Calculations on CaHf(CN2)3 in R3c with r²SCAN+U, at the ground state's structure yield an estimated energy separation from the Ce³⁺ 5d state to the conduction band minimum of 0.60 eV.

With hybrid DFT (HSE06), we obtain for Ag2CuZnF6 in P21/c a high-frequency dielectric constant of 2.71, a n of 1.65, a birefringence Δn of 0.033, a sub-gap reflectivity R of 0.060 and an electronic polarisability of 10.8 Å³ per formula unit.

Calculations on C18H30N12NiO8S6 in P-1 with r²SCAN+rVV10 yield an electric field gradient (EFG) Vzz at nickel nuclei of -17.7 ×10²¹ V/m², a nickel electric field gradient (EFG) asymmetry parameter of 0.39, a Ni quadrupolar coupling magnitude of 69.4 MHz and a highest pure quadrupole resonance frequency of nickel of 35.5 MHz.

With DFT (r2SCAN), we obtain for PtPd4AgAu3 in Imm2 an average distance d_avg from Au to the 12 nearest atoms of 2.843 Å.